DFT results

1. ytterbium telluride YbTe (Fm-3m): B3LYP volume of the unit cell (Z = 4) 274.2 Å³
2. intermetallic Rb5Ag3 (P3m1): RPBE volume of the unit cell 456.4 Å³, number of formula units Z 1
3. AgZr2Sn (I4/mmm): MACE-MPA-0 (machine-learned potential) volume of the unit cell (Z = 2) 168.1 Å³
4. zinc beryllium molybdenum nitride Zn2BeMoN4 (Pc): r²SCAN+rVV10 volume of the unit cell (16 atoms) 173.3 Å³
5. rubidium tantalum telluride Rb3TaTe4 (I-43m): SCAN volume of the unit cell 684.8 Å³, number of formula units Z 2, volume per atom 42.80 Å³
6. gallium silicide Ga8Si (P2_1/c): r²SCAN volume of the unit cell 1394 Å³, number of atoms in the cell 72
7. AlB2-type ScB2 (P6/mmm): r²SCAN volume of the unit cell (3 atoms) 30.15 Å³
8. Ti3GeO8 (P4/mmm): r²SCAN volume of the unit cell (Z = 1) 109.5 Å³, volume per atom 9.129 Å³
9. intermetallic Sr3Ni (P6_322): r²SCAN+rVV10 volume of the unit cell (8 atoms) 322.9 Å³, volume per atom 40.36 Å³
10. La2ScRhZn2 (I4/mmm): r²SCAN+D3(BJ) volume of the unit cell 533.0 Å³, number of atoms in the cell 24, volume per atom 22.21 Å³
11. intermetallic MnCoNi2 (Pmmm): SevenNet-l3i5 (machine-learned potential) volume of the unit cell (Z = 1) 45.34 Å³
12. MgPb2Ge2S5 (R3m): HSE volume of the unit cell (hexagonal axes) 658.9 Å³, number of formula units Z 3, volume per atom 21.96 Å³